[CHGNet 0.3.0 (machine-learned potential)] MoLiCs2F6 [Fm-3m]: volume of the unit cell (40 atoms) = 696.9 Å³
[PET-OMat-S (machine-learned potential)] GeSb2Te4 [I-4m2]: volume of the unit cell = 454.3 Å³, number of formula units Z = 2
[r2SCAN+U] UCe2O6 [P-3m1]: volume of the unit cell (9 atoms) = 122.7 Å³
[PBE+D3(BJ)] BiSb3Se3Te3 [Cm]: volume of the unit cell = 586.1 Å³, number of formula units Z = 2
[PBEsol] InRu2Cr [R-3m] (remark: not the ground state): volume of the unit cell (hexagonal axes, 12 atoms) = 173.2 Å³
[r2SCAN] AlGa6AsSb6 [Imm2]: volume of the unit cell = 782.5 Å³, number of formula units Z = 2, volume per atom = 27.95 Å³
[r2SCAN] Ni14La2Si3 [R32]: volume of the unit cell (hexagonal axes, Z = 3) = 728.5 Å³
[MACE-MPA-0 (machine-learned potential)] CoScP [Pnma]: volume of the unit cell (Z = 4) = 161.6 Å³, volume per atom = 13.46 Å³
[PET-MAD-S 1.6 (machine-learned potential)] CdAsP [I2_12_12_1]: volume of the unit cell (12 atoms) = 288.9 Å³
[HSE06] SnZrSi2CGe3 [Cm]: volume of the unit cell (16 atoms) = 321.8 Å³, volume per atom = 20.11 Å³
[r2SCAN] Zn2MgTe3 [Cc]: volume of the unit cell = 726.2 Å³, number of atoms in the cell = 24
[r2SCAN] YLiH4 [P-42c]: volume of the unit cell (Z = 4) = 263.0 Å³, volume per atom = 10.96 Å³